Computed values

Within MACE-MPA-0+D3(BJ) (machine-learned potential), 3R-WS₂ (R3m) is found to have a cell volume (hexagonal axes, Z = 3) of 159.1 Å³ and a volume per atom of 17.67 Å³. Within DFT (r2SCAN), Hf₂Ga (I4/mcm) is found to have a volume of the conventional unit cell (12 atoms) of 235.0 Å³. Within DFT (r2SCAN), Si₂CGe (Fmm2) is found to have a unit cell volume (16 atoms) of 261.7 Å³. Within r2SCANh, Ag₁₂Hg₅PdGe₆S₂₄ (P1) is found to have a unit-cell volume of 1094 Å³ and a number of atoms in the cell of 48. Within BLYP, ScMoC₂ (P6₃/mmc) is found to have a unit cell volume of 92.80 Å³, a number of atoms in the cell of 8 and a volume per atom of 11.60 Å³. Mg₃Ga₂O₆ (R3m) was studied in MACE-MPA-0 (machine-learned potential), where its unit-cell volume (hexagonal axes, 33 atoms) equals 380.1 Å³. Within DFT (LDA), BaWO4 (I41/amd) is found to have a cell volume (Z = 4) of 441.6 Å³. Within DFT (r2SCAN), CsRbIn₂I₆ (Cm) is found to have a unit-cell volume of 1091 Å³ and a number of atoms in the cell of 20. Zr₂ZnAl (Pmmm) was studied in hybrid DFT (HSE06), where its unit-cell volume (4 atoms) equals 75.48 Å³ and its volume per atom equals 18.87 Å³. Li2BaGe2 (I4/mmm) was studied in r2SCAN+rVV10, where its cell volume (10 atoms) equals 227.3 Å³. Within r2SCAN+rVV10, Sr3MgI6Br2 (C2/m) is found to have a unit cell volume (Z = 2) of 979.7 Å³. Within DFT (r2SCAN), Zr4PdSb (I422) is found to have a volume of the unit cell of 258.1 Å³ and a number of formula units Z of 2. NiZnSn₈ (C222) was studied in DFT-PBE, where its unit-cell volume (20 atoms) equals 497.1 Å³. Within DFT (r2SCAN), GaAl₅N₄P₂ (P3m1) is found to have a unit-cell volume of 159.4 Å³ and a number of formula units Z of 1. Within MACE-MPA-0 (machine-learned potential), Sr₂HfPbO₆ (P4/mmm) is found to have a conventional cell volume of 149.2 Å³ and a number of formula units Z of 1. Within r2SCAN+U, Mn2O3F (Amm2) is found to have a unit cell volume of 360.4 Å³ and a number of formula units Z of 6.